{"compound": "rhombohedral LaCuO3", "method": "DFT-r2SCAN", "ρ(300 K) [g/cm³]": 7.15, "B_static [GPa]": 175, "bulk modulus B at 0 K [GPa]": 170, "bulk modulus B at room temperature [GPa]": 166, "constant-pressure heat capacity at room temperature [J/(mol K)]": 104.5, "heat capacity per unit mass at room temperature [J/g·K]": 0.417}
{"compound": "Cu3Au8Zn2", "space_group": "Cmmm", "method": "DFT-r2SCAN", "E_hull [meV atom⁻¹]": 63, "atomization energy per atom [eV per atom]": 3.28, "Fermi-level density of states [per eV per atom]": 0.25, "bare Sommerfeld coefficient [mJ/(mol K²)]": 7.5, "volumetric mass density [g/cm³]": 14.11, "formation energy per atom including spin-orbit coupling [eV per atom]": -0.063}
{"compound": "Fe6In2SnPb3", "space_group": "Imm2", "system": "at 3 GPa", "method": "PBEsol+DMFT", "remark": "not the ground state", "Sommerfeld constant [mJ/(mol K²)]": 429.6}
{"compound": "MgCdIr2Rh2Al2", "space_group": "P-4m2", "method": "PBEsol+DMFT", "Sommerfeld constant [mJ/(mol K²)]": 5.272}
{"compound": "ScCo3Si2", "space_group": "P6/mmm", "method": "DFT-r2SCAN", "E_hull [meV atom⁻¹]": 32, "atomization energy per atom [eV per atom]": 5.16, "Fermi-level density of states [per eV per atom]": 0.41, "bare Sommerfeld coefficient [mJ/(mol K²)]": 5.82, "volumetric mass density [g/cm³]": 6.12}
{"compound": "Pd9AuAl2", "space_group": "P4/mmm", "method": "DFT-r2SCAN", "E_hull [meV atom⁻¹]": 35, "atomization energy per atom [eV per atom]": 4.39, "Fermi-level density of states [per eV per atom]": 0.77, "bare Sommerfeld coefficient [mJ/(mol K²)]": 21.7, "volumetric mass density [g/cm³]": 11.27, "formation energy per atom including spin-orbit coupling [eV per atom]": -0.433}
{"compound": "Sr7Ge6", "space_group": "Pnma", "method": "DFT-r2SCAN", "E_hull [meV atom⁻¹]": 9, "atomization energy per atom [eV per atom]": 3.45, "Fermi-level density of states [per eV per atom]": 0.38, "bare Sommerfeld coefficient [mJ/(mol K²)]": 11.6, "volumetric mass density [g/cm³]": 4.41}
{"compound": "MnSc7Br12", "space_group": "R-3", "method": "r²SCAN+rVV10", "E_hull [meV atom⁻¹]": 16, "atomization energy per atom [eV per atom]": 4.14, "Fermi-level density of states [per eV per atom]": 0.31, "bare Sommerfeld coefficient [mJ/(mol K²)]": 14.4, "volumetric mass density [g/cm³]": 4.21}
{"compound": "LuTc2", "space_group": "P63/mmc", "method": "DFT-r2SCAN", "E_hull [meV atom⁻¹]": 0.0, "atomization energy per atom [eV per atom]": 5.90, "Fermi-level density of states [per eV per atom]": 1.08, "bare Sommerfeld coefficient [mJ/(mol K²)]": 7.65, "volumetric mass density [g/cm³]": 11.65}
{"compound": "La2RuRh3Ge4", "space_group": "P-4m2", "method": "DFT-r2SCAN", "E_hull [meV atom⁻¹]": 0.0, "atomization energy per atom [eV per atom]": 5.52, "Fermi-level density of states [per eV per atom]": 0.38, "bare Sommerfeld coefficient [mJ/(mol K²)]": 8.9, "volumetric mass density [g/cm³]": 8.69}
{"compound": "α-Na2UO4", "observed": "standard entropy = 166.02 J/(mol K) (α, 298 K, low-temperature calorimetry)", "method": "DFT-r2SCAN", "phonon entropy at 50 K [J/(mol K)]": 12.6, "phonon entropy at 100 K [J/(mol K)]": 44.8, "phonon entropy at 200 K [J/(mol K)]": 112.0, "phonon entropy at 298 K [J/(mol K)]": 165.2, "phonon entropy at 600 K [J/(mol K)]": 274.4, "phonon entropy at 1000 K [J/(mol K)]": 360.5}
{"compound": "CeAcVN4", "space_group": "Cmcm", "method": "DFT-r2SCAN", "E_hull [meV atom⁻¹]": 41, "atomization energy per atom [eV per atom]": 5.86, "Fermi-level density of states [per eV per atom]": 0.07, "bare Sommerfeld coefficient [mJ/(mol K²)]": 1.05, "volumetric mass density [g/cm³]": 8.06, "formation energy per atom including spin-orbit coupling [eV per atom]": -1.390}
{"compound": "BaPt4As6", "space_group": "C2/c", "method": "DFT-r2SCAN", "phonon entropy at 50 K [J/(mol K)]": 38, "phonon entropy at 100 K [J/(mol K)]": 125, "phonon entropy at 200 K [J/(mol K)]": 272, "phonon entropy at 298 K [J/(mol K)]": 371, "phonon entropy at 600 K [J/(mol K)]": 557, "phonon entropy at 1000 K [J/(mol K)]": 695}
{"compound": "Ba3Ge4Si2", "space_group": "C2/m", "method": "DFT-r2SCAN", "E_hull [meV atom⁻¹]": 52, "atomization energy per atom [eV per atom]": 3.96, "Fermi-level density of states [per eV per atom]": 0.37, "bare Sommerfeld coefficient [mJ/(mol K²)]": 7.83, "volumetric mass density [g/cm³]": 4.97}
{"compound": "RbCuC2", "space_group": "P4/mmm", "method": "DFT-r2SCAN", "phonon entropy at 50 K [J/(mol K)]": 26.4, "phonon entropy at 100 K [J/(mol K)]": 55.6, "phonon entropy at 200 K [J/(mol K)]": 98.0, "phonon entropy at 298 K [J/(mol K)]": 128.0, "phonon entropy at 600 K [J/(mol K)]": 187.6, "phonon entropy at 1000 K [J/(mol K)]": 234.4}
{"compound": "CuTlSe2", "space_group": "P-4m2", "observed": "CuTlSe2 (I-42d): standard entropy = 176.1 J/(mol K) (298 K, EMF)", "method": "DFT-PBEsol", "lowest optical-branch frequency at the BZ center (negative for an imaginary mode) [cm^-1]": 42.53, "mean coefficient of linear thermal expansion at room temperature [ppm/K]": 7.096, "thermodynamic Grüneisen parameter γth at room temperature": 0.750, "constant-pressure heat capacity at room temperature [J/(mol K)]": 96.76, "entropy at 298.15 K [J/(mol K)]": 171.52}
{"compound": "La2Zn3In2", "space_group": "C2/m", "method": "DFT-r2SCAN", "E_hull [meV atom⁻¹]": 62, "atomization energy per atom [eV per atom]": 2.92, "Fermi-level density of states [per eV per atom]": 0.50, "bare Sommerfeld coefficient [mJ/(mol K²)]": 8.19, "volumetric mass density [g/cm³]": 7.01}
{"compound": "YZnNiSn2", "space_group": "I-4m2", "method": "PBEsol+DMFT", "Sommerfeld constant [mJ/(mol K²)]": 3.165}
{"compound": "LaScGa6", "space_group": "P4/mmm", "method": "DFT-r2SCAN", "E_hull [meV atom⁻¹]": 125, "atomization energy per atom [eV per atom]": 3.60, "Fermi-level density of states [per eV per atom]": 0.47, "bare Sommerfeld coefficient [mJ/(mol K²)]": 8.80, "volumetric mass density [g/cm³]": 6.41}
{"compound": "TaV", "space_group": "P4/nmm", "system": "periodic 2/2 multilayer", "method": "PBEsol+DMFT", "Sommerfeld constant [mJ/(mol K²)]": 9.702}
{"compound": "Mg2Au4Zn", "space_group": "C2/m", "method": "DFT-r2SCAN", "E_hull [meV atom⁻¹]": 85, "atomization energy per atom [eV per atom]": 3.02, "Fermi-level density of states [per eV per atom]": 0.33, "bare Sommerfeld coefficient [mJ/(mol K²)]": 5.39, "volumetric mass density [g/cm³]": 11.59, "formation energy per atom including spin-orbit coupling [eV per atom]": -0.371}
{"compound": "Sr2ScPt4Si3", "space_group": "P-4m2", "method": "DFT-r2SCAN", "E_hull [meV atom⁻¹]": 117, "atomization energy per atom [eV per atom]": 5.47, "Fermi-level density of states [per eV per atom]": 0.40, "bare Sommerfeld coefficient [mJ/(mol K²)]": 9.4, "volumetric mass density [g/cm³]": 9.35, "formation energy per atom including spin-orbit coupling [eV per atom]": -1.014}
{"compound": "Zr4SiAs", "space_group": "P4/mcc", "method": "DFT-r2SCAN", "E_hull [meV atom⁻¹]": 16, "atomization energy per atom [eV per atom]": 5.98, "Fermi-level density of states [per eV per atom]": 0.33, "bare Sommerfeld coefficient [mJ/(mol K²)]": 4.62, "volumetric mass density [g/cm³]": 6.61}
{"compound": "Sc2CoPtC", "space_group": "P4/mmm", "method": "DFT-r2SCAN", "E_hull [meV atom⁻¹]": 51, "atomization energy per atom [eV per atom]": 5.95, "Fermi-level density of states [per eV per atom]": 0.43, "bare Sommerfeld coefficient [mJ/(mol K²)]": 5.05, "volumetric mass density [g/cm³]": 7.97, "formation energy per atom including spin-orbit coupling [eV per atom]": -0.718}
{"compound": "Rh8Sn", "space_group": "I4/mmm", "system": "(001) surface plane, 5.8-Å-thick slab", "method": "PBEsol+DMFT", "Sommerfeld constant [mJ/(mol K²)]": 52.722}
{"compound": "Rh", "space_group": "P63/mmc", "system": "(0001) in-plane biaxial strain of +1%", "observed": "unstrained Rh (fcc, Fm-3m): Sommerfeld coefficient = 4.7 mJ/(mol K²)", "method": "PBEsol+DMFT", "Sommerfeld constant [mJ/(mol K²)]": 4.130}
{"compound": "NH4Al(BH4)4", "space_group": "Fddd", "method": "r²SCAN+rVV10", "Cv (T = 50 K) [J/(mol K)]": 42, "Cv (T = 100 K) [J/(mol K)]": 96, "Cv (T = 200 K) [J/(mol K)]": 179, "Cv (T = 298 K) [J/(mol K)]": 237, "Cv (T = 600 K) [J/(mol K)]": 372, "Cv (T = 1000 K) [J/(mol K)]": 486}
{"compound": "Ti3PtB4", "space_group": "Pmmm", "method": "PBEsol+DMFT", "Sommerfeld constant [mJ/(mol K²)]": 5.768}
{"compound": "Ba3ZnPtO6", "space_group": "R-3c", "method": "DFT-r2SCAN", "Cv (T = 50 K) [J/(mol K)]": 62, "Cv (T = 100 K) [J/(mol K)]": 129, "Cv (T = 200 K) [J/(mol K)]": 200, "Cv (T = 298 K) [J/(mol K)]": 232, "Cv (T = 600 K) [J/(mol K)]": 262, "Cv (T = 1000 K) [J/(mol K)]": 270}
{"compound": "TiTaAl", "space_group": "P63/mmc", "method": "PBEsol+DMFT", "Sommerfeld constant [mJ/(mol K²)]": 3.201}
{"compound": "TiGe2", "space_group": "I4/mmm", "method": "PBEsol+DMFT", "Sommerfeld constant [mJ/(mol K²)]": 7.362}
{"compound": "Rb4NaPu3O8", "space_group": "R-3m", "method": "DFT-r2SCAN", "E_hull [meV atom⁻¹]": 0.0, "atomization energy per atom [eV per atom]": 4.84, "Fermi-level density of states [per eV per atom]": 0.55, "bare Sommerfeld coefficient [mJ/(mol K²)]": 20.8, "volumetric mass density [g/cm³]": 7.15, "formation energy per atom including spin-orbit coupling [eV per atom]": -2.570}